Calculated properties

Compound & Space group & Functional & Result \\
\hline
rhombohedral aluminum phosphide (AlP) & #166 & GGA-PBE & unit cell volume (hexagonal axes, 6 atoms) 91.98 Å³ \\
Mg4ZnO5 & C2/c & r2SCAN+rVV10 & conventional cell volume 372.4 Å³; number of formula units Z 4 \\